DFT results

monolayer SnO in contact with Pt(111) was studied in r²SCAN+rVV10 (remark: the sheet didn't stay whole), where its unrelaxed work of separation equals 2.48 J/m², its spacing equals 2.21 Å, its work function of the contact equals 5.87 eV and its change of vacuum level on adding the sheet equals -1.86 eV.

InGa3PAs3 (Pmm2) was studied in r2SCAN, where its lowest optical phonon at the zone centre (negative if imaginary) equals 55.85 cm⁻¹.

Y2Ir4ZnGe3 (P-4m2) was studied in r2SCAN, where its unscreened plasma energy of free electrons equals 3.95 eV, its least unscreened plasma energy over polarisations equals 3.27 eV, its lowest plasmon equals 18.79 eV, its sunlight absorbed by an opaque piece equals 45 %, its daylight through a 10 nm film equals 23 % and its width of hyperbolic range equals 0.00 eV.

Within r2SCAN, hexagonal AlAuC$_{2}$Hf$_{4}$ (#187) is found to have a mean Bader basin volume (Hf) of 13.6 Å³, a mean Bader basin volume (Au) of 25.4 Å³, a mean Bader basin volume (Al) of 24.1 Å³ and a mean Bader basin volume (C) of 13.8 Å³.

monoclinic Cl$_{6}$PbSnTl$_{2}$ (#14) was studied in r²SCAN+rVV10, where its nearest neighbours (Sn–Cl) equals 2.81 Å, its nearest neighbours (Pb–Cl) equals 2.86 Å and its nearest neighbours (Tl–Cl) equals 3.10 Å.

Ca4N2BrF (R-3m) was studied in HSE06, where its calculated least direct gap equals 3.23 eV.

Within HSE06, monoclinic BaNi$_{2}$Sb$_{2}$ (#11) is found to have a calculated band gap of 0.0 eV.

tetragonal Ag$_{2}$La$_{3}$Mg (#123) was studied in r2SCAN, where its interband ε2 (3 eV) equals 8.5 and its interband ε2 (5 eV) equals 3.9.

The (100) face of orthorhombic SrBr$_{2}$·H$_{2}$O (#62) (Br termination above BrH, from the bulk band edges) was studied in r2SCAN, where its surface ionization energy equals 7.1 eV.

Rb4CaMn3F12 (Im-3m) was studied in r²SCAN+U, where its field gradient Vzz (Rb) equals 1.47 ×10²¹ V/m², its field gradient's asymmetry (Rb) equals 0.00, its quadrupole coupling size (Rb) equals 4.75 MHz, its highest NQR line (Rb) equals 2.38 MHz, its field gradient Vzz (Ca) equals 0.00 ×10²¹ V/m² and its field gradient Vzz (Mn) equals -1.87 ×10²¹ V/m².

As on Se's site in ternary skutterudite Rh2Ge3Se3 (R-3) (site 18f at 0.02 0.19 0.33, in the growth that favours it most) was studied in r²SCAN with HSE06 band edges, where its formation energy with Fermi level in mid gap equals -0.28 eV.

Within r2SCAN, interstitial nitrogen in amorphous Si$_{3}$N$_{4}$ (mean over sites, Fermi level at the valence band's top, against N2 molecules) (remark: the same calculation in HSE06 failed its lab check in oxides; a learned potential made the glass) is found to have a formation energy (charge +1) of 1.65 eV, a formation energy (charge 0) of 1.77 eV, a formation energy (charge -1) of 2.56 eV, a formation energy (charge -2) of 4.50 eV and a formation energy (charge -3) of 6.27 eV.

I on Te's site in In2Te3 (I41md) (site 4a at 0 0 0.61, in the growth that favours it most) was studied in r²SCAN+rVV10 with HSE06 band edges, where its formation energy with Fermi level at valence band top (charge +1) equals 0.42 eV and its formation energy with Fermi level at valence band top (charge -1) equals 2.65 eV.

Sn2Sb2Te4S (P-3m1) was studied in r²SCAN+rVV10, where its formation energy equals -0.2 eV/atom.

Within r²SCAN+U, trigonal F$_{6}$Fr$_{2}$Pu (#164) is found to have a sizes of spin moments (with spin-orbit coupling, Pu) of 3.36 μB and a net spin moment (with spin-orbit coupling) of 3.86 μB per formula unit.

Within r2SCAN, the (010) face of monoclinic MgNi$_{4}$O$_{9}$ (#13) (2 O termination above 2 O and Mg) is found to have a filled surface states above valence top of 0.15 eV and a tensile surface stress averaged over directions of -0.7 N/m.